First-principles data

formula, space group, method, peak figure of merit with electrons at 900 K for the lattice scaled from 300 K
monoclinic Ba1 O7 Te3, P2_1/c, "derived from AMSET without the carriers' screening of phonons (r2SCAN's bands fitted to HSE06's, with spin-orbit coupling), and from the phonons' Boltzmann equation (r2SCAN)", 0.148
monoclinic Ba2 O7 Si2 Zn1, C2/c, "derived from AMSET without the carriers' screening of phonons (r2SCAN's bands fitted to HSE06's, with spin-orbit coupling), and from the phonons' Boltzmann equation (r2SCAN)", 0.118